Crystal & Symmetry & Method & Energy separation of the spin-split valence bands [meV] & Spin splitting of the conduction band [meV] \\
\hline
As2K4O5 & Cm, No. 8 & r2SCAN + spin-orbit coupling & 0.00 & 0.00 \\